Computed values

Al2As2GaP (Imm2, orthorhombic) | TM | formation energy from the elements: -0.40 eV/atom